DFT results

- B3Ca5FO9 (Cm): r²SCAN (remark: signs depend on the cell's orientation) ionic contribution to the clamped EO tensor element r13 0.75 pm/V, ionic contribution to the clamped EO tensor element r11 0.88 pm/V, ionic contribution to the clamped EO tensor element r33 0.70 pm/V, ionic contribution to the clamped EO tensor element r51 0.29 pm/V, ionic contribution to the clamped EO tensor element r31 0.52 pm/V, ionic contribution to the clamped EO tensor element r42 0.82 pm/V
- AgCl6LiMo (P-31c): HSE06 highest Mo on-site moment magnitude within atom-centered spheres 1.40 μB
- Pd2Cl5F3 (Cm): MACE-MPA-0 (machine-learned potential) lowest optical-branch frequency at the BZ center (negative for an imaginary mode) 35.37 cm⁻¹
- MgMn3Rh3P4 (P-6m2): r²SCAN bulk modulus 142 GPa
- NaLiGd2F8 (Cmcm): r²SCAN ΔH_f -3.95 eV atom⁻¹
- Ge3PtV12 (Pmmm): r²SCAN mass per unit volume 7.95 g/cm³, energy above the lowest-energy combination of other phases 1 meV/atom, atomization energy per atom 5.00 eV atom⁻¹, N(E_F) 1.03 per eV per atom
- AuCl4Tl2 (P4/mmm): r2SCAN+rVV10 m_h (∥ ab) 3.4 m_0
- Bi2SnF8 (C2/m): r2SCAN shifted to the HSE06 gap + SOC refractive index in the long-wavelength limit 1.89, high-frequency dielectric constant 3.58, 589 nm refractive index 1.94, birefringence Δn at long wavelengths 0.033, birefringence at 589 nm 0.034, Abbe number (ν_d) 28